Simulation summary

| Formula | Space group | Case | Theory | Remark | Result |
|---|---|---|---|---|---|
| CaInSiH | P3m1 | - | DFT-PBEsol | - | lowest zone-center optical phonon frequency (negative if imaginary) 132.2 cm-1 |
| ordered RhGa0.5Al0.5 | Fm-3m | - | DFT-r2SCAN | - | computed Eg 0.00 eV |
| Sr3GeS4 | Pmn21 | negative charge carriers (e⁻) | r2SCAN with spin–orbit coupling | - | Seebeck coefficient (1e+18 cm⁻³ doping, 300 K) -499 μV K⁻¹; Seebeck coefficient (1e+19 cm⁻³ doping, 300 K) -301 μV K⁻¹; Seebeck coefficient (1e+20 cm⁻³ doping, 300 K) -112 μV K⁻¹; Seebeck coefficient (1e+21 cm⁻³ doping, 300 K) -41 μV K⁻¹ |
| YRhO3 | C2/c | - | DFT-r2SCAN | - | average Bader charge of Y 2.24 e; average Bader charge of Rh 1.32 e; average Bader charge of O -1.19 e |
| amorphous Zr88Si12 oxide | - | - | r2SCAN+rVV10 | a learned potential made the glass | density ρ 5.182 g/cc; tensile modulus 129.811 GPa; average cation coordination number 6.237; average bond length d_avg 2.096 Å; ΔE_form -3.571 eV/atom |
| V4CoRh4 | I4/mmm | - | r2SCAN with spin–orbit coupling | - | μ₀M_spin 0.12 T |
| Pd5AlI2 | I4/mmm | - | r2SCAN+rVV10 | - | layer strain upon isolation from the bulk 0.0 %; interlayer spacing in the crystal 9.93 Å; shortest distance between atoms in adjacent layers 3.94 Å |
| Im-3m W(110) on F-43m ScPtSb(110) | - | - | r2SCAN+rVV10 | this method failed a lab check: work of separation | work of separation 3.80 J/m² |
| magnesium metaphosphate | C2/c | carbon-on-oxygen substitution (C_O), site 8f at 0.08 0.11 0.15, in the growth that favours it most | r2SCAN with HSE06 band edges | - | formation energy at the VBM for charge state +2 0.25 eV; formation energy at the VBM for charge state +1 1.78 eV; formation energy at the VBM for charge state 0 3.79 eV; formation energy at the VBM for charge state -1 7.83 eV; formation energy at the VBM for charge state -2 13.54 eV |
| iron trifluoride | P6/mmm | - | r2SCAN+U | - | principal EFG component Vzz at the Fe site -0.71 ×10²¹ V/m²; (Vxx − Vyy)/Vzz at the Fe site 0.66 |
| ordered Zn0.75Hg0.25S0.5Se0.5 | R3m | - | DFT-PBEsol | - | ΔHf -0.57 eV/atom |
| CGe4Si | P3m1 | - | optB88-vdW | doubtful: it includes the strain energy of another functional's geometry | ΔHf 0.44 eV/atom |
| BaAu2F12 | P-4m2 | - | r2SCAN+rVV10 | - | mean Ba Bader volume 24.1 Å³; mean Au Bader volume 11.4 Å³; mean F Bader volume 15.0 Å³ |
| Ca2MgCu4Si3 | P-4m2 | - | DFT-r2SCAN | - | electronic density of states at the Fermi level N(EF) 0.38 per eV per atom |
| C10H15NO2 | P-1 | - | r2SCAN+rVV10 | - | principal EFG component Vzz at the N site 6.32 ×10²¹ V/m²; (Vxx − Vyy)/Vzz at the N site 0.86; N NQCC (absolute value) 3.12 MHz; highest N NQR frequency 3.01 MHz |
| NbW2MoTe8 | P3m1 | scandium-on-tungsten substitution (Sc_W) (site 1 of 2), 1 in 6 | r2SCAN+rVV10 | - | unit cell dimension a 3.617 Å; lattice parameter c 28.06 Å; avg. dopant–NN distance (6 neighbors) 2.851 Å; volume change per atom 1.550 % |